Calculated properties

SevenNet-0+D3(BJ) (machine-learned potential) gives MgSc2GeO6 [R3] a bulk modulus of 166 GPa.
DFT (r2SCAN) predicts that Pt5Pd6Hf [Immm] has a reflectance (450 nm) of 60 %, a reflectance (550 nm) of 66 %, a reflectance (633 nm) of 68 % and a reflectance (650 nm) of 69 %.
r2SCAN+rVV10 gives Na4CeY3Se8 [R-3m] a formation energy of -2.0 eV per atom.
DFT (r2SCAN) gives Au3Pd9La [C2/m] a unscreened plasma energy of free electrons of 3.23 eV, a least unscreened plasma energy over polarisations of 2.94 eV, a lowest plasmon of 7.72 eV, a plasmonic quality −ε1/ε2 at 633 nm of 0.12, a sunlight absorbed by an opaque piece of 39 % and a daylight through a 10 nm film of 23 %.
DFT (r2SCAN) gives Al3Rh2La [Cmcm] a states at the Fermi level per eV per atom of its element (La 5d) of 0.74, a states at the Fermi level per eV per atom of its element (La 4f) of 0.078, a states at the Fermi level per eV per atom of its element (Rh 4d) of 0.36 and a states at the Fermi level per eV per atom of its element (Al 3p) of 0.31.
r2SCAN+U gives IrNiCu2O6 [R3] a volume of 10 Å³ per atom.
r2SCAN with HSE06 band edges gives the Al_Ti defect in double perovskite lanthanum zinc titanate a unpaired electrons (charge +1) of 0.00, a unpaired electrons (charge 0) of 1 and a unpaired electrons (charge -1) of 0.00.
DFT-PBEsol predicts that AuYOSe [P4/nmm] has a formation energy of -1.9 eV per atom.
phonons alone in r2SCAN, at 300 K predicts that Zn7Ag6 [R-3m] has a mean free path of electrons at 300 K in r2SCAN, with any correction for spin-orbit coupling of 12.8 nm and a phonon-limited resistivity at 300 K in r2SCAN, with any correction for spin-orbit coupling of 13.93 μΩ cm.
DFT-PBEsol gives Pd7Co2V2Li [P4/mmm] a shear modulus of 87 GPa and a Young's modulus of 225 GPa.
r2SCAN+U predicts that SrBiMn2O6 [Cm] (remark: metallic, and in good metals electrons carry most of the heat) has a bulk over shear modulus of 1.88, a longitudinal sound speed of 5.84 km/s, a transverse sound speed of 3.26 km/s, a mean sound speed of 3.63 km/s, a Debye temperature of 475 K and a minimum lattice thermal conductivity of 1.3 W/(m K).
r2SCAN+rVV10 gives Rb4TlBr5 [I4/m] a hole mass (in the ab plane) of 31 m_e and a hole mass (along c) of 0.43 m_e.
DFT (r2SCAN) predicts that ZnIrNiCa2 [Imm2] has a states at the Fermi level of 0.39 per eV per atom.
r2SCAN with HSE06 band edges gives the N_O defect in SnTi2O6 [P-31m] a zero phonon line (hole capture at charge -1) of 1.89 eV, a relaxation energy (hole capture at charge -1) of 1.01 eV, a mean phonon energy (hole capture at charge -1) of 61 meV, a lower bound on the Huang Rhys factor (hole capture at charge -1) of 16.5, a classical barrier to nonradiative capture (hole capture at charge -1) of 0.19 eV and an emission peak if radiative (hole capture at charge -1) of 0.88 eV.
derived from HSE06+D3, and from the Bethe-Salpeter equation (on r2SCAN's bands, from G0W0's gap), with any spin-orbit correction gives AuSeO3 [P-1] a photon energy of the first bright exciton, with its try's spin-orbit shift of 2.79 eV.
hybrid DFT (HSE06) predicts that CdLiKO2 [C2/m] has a theoretical band gap of 2.8 eV.
r2SCAN+rVV10 predicts that TiPtTe4 [P2/m] (at 1.5 GPa) has a density of states within about 0.2 eV of the Fermi level of 0.519 states/eV per atom.
DFT (r2SCAN) gives Sr2Au4In3Sn [P-4m2] a plasma frequency of 4.72 eV, a rms Fermi velocity of 7.32 ×10⁵ m/s, a resistivity times mean free path of 16.8 ×10⁻¹⁶ Ω m², a lowest plasma frequency of 2.71 eV, a highest plasma frequency of 5.45 eV and a resistivity times mean free path along best axis of 12.5 ×10⁻¹⁶ Ω m².
DFT-PBEsol predicts that R-niobium pentoxide [C2/m] has a hole mass (harmonic mean over directions) of 1.933 m_e.
r2SCAN+rVV10 predicts that AuTlBr3 [Cmc21] (remark: elastically unstable) has an elastic constant (C44) of 10.5 GPa, an elastic constant (C55) of 9.8 GPa and an elastic constant (C66) of -1.5 GPa.
r2SCAN+rVV10 gives In2SBr [C2/m] a mean electron effective mass of 0.39 electron masses.
DFT (r2SCAN) predicts that Hg3S2Se [Immm] has a density of states within about 0.2 eV of the Fermi level of 0.428 states/eV per atom, a shear modulus (Hill average) of 17.30 GPa, a Young's modulus (Hill average) of 48.08 GPa, a Poisson's ratio (Hill average) of 0.390, a longitudinal speed of sound in a polycrystal of 3.187 km/s and a transverse speed of sound in a polycrystal of 1.356 km/s.
DFT (r2SCAN) predicts that RbSrB3H12 [Pna21] has a field gradient Vzz (Rb) of 2.01 ×10²¹ V/m², a field gradient's asymmetry (Rb) of 0.39, a quadrupole coupling size (Rb) of 6.48 MHz, a highest NQR line (Rb) of 3.32 MHz, a field gradient Vzz (Sr) of -1.31 ×10²¹ V/m² and a field gradient's asymmetry (Sr) of 0.80.
DFT (r2SCAN) gives beta-MoB [Cmcm] (+1% biaxial strain in the (010) plane) a lowest optical phonon at the zone centre (negative if imaginary) of 197.9 cm⁻¹.
r2SCAN+rVV10 shifted to the HSE06 gap gives CuKSbCl6 [P1] a refractive index at 589 nm (at 24° from b) of 1.90, a refractive index at 589 nm (at 52° from c) of 2.06 and a refractive index at 589 nm (at 25° from a) of 2.12.
DFT (r2SCAN) gives an ordered Mg0.75Cd0.25S(110) slab [P-43m] (terminated by MgCdS2 over Mg2S2, from the bulk band edges) a surface ionization energy of 6.8 eV.
DFT (r2SCAN) predicts that the Mo_I defect (site 1 of 2) in AuRbI4O12 [C2] (1-in-8 replacement) has a net spin moment of the cell of 1.001 μB and a largest spin moment on one atom of 0.434 μB.
MACE-MPA-0 (machine-learned potential) predicts that Si4GeSn3 [Pmm2] (-0.8% biaxial strain in the (010) plane) has an energy relative to the unstrained cell of 1.047 meV/atom and a mean in-plane stress, positive in tension of -0.810 GPa.
r2SCAN+rVV10 predicts that CaRb6Br8 [R-3] has an energy above hull of 26 meV/atom, a cohesive energy of 3.31 eV/atom and a density of 3.54 g/cm³.
MACE-MPA-0 (machine-learned potential) gives FeLa2KO6 [R-3] a lowest optical phonon at the zone centre (negative if imaginary) of 106.8 cm⁻¹.
r2SCAN+rVV10 gives C4H8MgN2O8S [P-1] an electrons per atom (filled shells, O 2p) of 4.9, a band centre from the valence band top (filled shells, O 2p) of -3.14 eV, an electrons per atom (filled shells, S 3p) of 3.2 and a band centre from the valence band top (filled shells, S 3p) of -3.35 eV.
DFT (r2SCAN) gives apatite-type NaSr3GdP3O12F an other spins edge below the valence band top of 0.02 eV and an other spins edge above the conduction band bottom of 1.23 eV.